When KMo2O2(PO4)(P2O7) (#15) is calculated with r²SCAN+U, the electron effective mass m_e* at 5° from the (001) normal is 7.5 m₀ and the m_e* (5° from [100]) is 16 m₀. We ran DFT (r2SCAN) on TmAgS2 (#109) and found that its electron mass m* in the basal (ab) plane is 0.34 m₀ and its electron mass parallel to the c-axis is 0.23 m₀. We ran r²SCAN+rVV10 on NaCdCl3 (#148) and found that its electron mass m* in the basal (ab) plane is 0.43 m₀ and its electron mass parallel to the c-axis is 0.44 m₀. When Pb6CdTeO10 (#20) is calculated with DFT (r2SCAN), the electron mass parallel to the c-axis is 0.40 m₀, the electron effective mass along the a axis is 0.42 m₀ and the electron effective mass along the b axis is 0.42 m₀. We ran DFT (r2SCAN) on Cu2InAlSeS3 (#1) and found that its conduction-band effective mass at 20° to the b direction is 0.18 m₀, its m_e* (24° from [100]) is 0.19 m₀ and its electron effective mass m_e* at 17° from the (001) normal is 0.21 m₀. We ran r²SCAN+rVV10 on C16H10BrNO3 (#2) and found that its m_e* (3° from [100]) is 1.0 m₀, its m_e* at 16° from the (010) plane normal is 7.0 m₀ and its electron effective mass along a direction 19° from [001] is 11 m₀. We ran DFT (r2SCAN) on KAlW2O8 (P-3m1) and found that its electron mass m* in the basal (ab) plane is 5.0 m₀ and its electron mass parallel to the c-axis is 10 m₀. We ran r²SCAN+U on La2NiGaO6 (#12) and found that its m_n* at 12° to the bc-plane normal is 1.0 m₀, its electron effective mass along the b axis is 1.6 m₀ and its electron effective mass along a direction 12° from [001] is 7.3 m₀. When Na3Cr(PO4)2 (#12) is calculated with r²SCAN+U, the electron effective mass along the b axis is 9.4 m₀. We ran r²SCAN+U on SrFeSbO5 (#15) and found that its electron effective mass along a direction 2° from [001] is 1.3 m₀, its m_n* at 2° to the bc-plane normal is 2.3 m₀ and its electron effective mass along the b axis is 26 m₀. We ran DFT (r2SCAN) on Ba2Mg12Sn7 (#147) and found that its electron mass m* in the basal (ab) plane is 0.61 m₀ and its electron mass parallel to the c-axis is 0.38 m₀. When C2HK5N4 (#130) is calculated with r²SCAN+rVV10, the electron mass m* in the basal (ab) plane is 3.3 m₀ and the electron mass parallel to the c-axis is 1.5 m₀. When Rb4RuH6 (#167) is calculated with DFT (r2SCAN), the electron mass m* in the basal (ab) plane is 0.62 m₀ and the electron mass parallel to the c-axis is 0.46 m₀. We ran r²SCAN+rVV10 on C13H32Br2N2O2 (P1) and found that its effective electron mass at 10° to the [111] direction is 0.73 m₀, its conduction-band effective mass at 15° to the b direction is 0.80 m₀ and its effective electron mass at 22° to the [11−1] direction is 0.87 m₀. When Cm5Nb2O12 (#12) is calculated with DFT (r2SCAN), the electron mass parallel to the c-axis is 0.80 m₀ and the electron effective mass along the b axis is 10 m₀. We ran r²SCAN+rVV10 on K2ReI6 (P21/c) and found that its electron effective mass along the b axis is 0.98 m₀ and its electron effective mass along the a axis is 1.1 m₀.